{"formula": "rock-salt LaTe", "sg": "Fm-3m", "xc": "r²SCAN", "unit-cell volume (Z = 4) [Å³]": 273.9}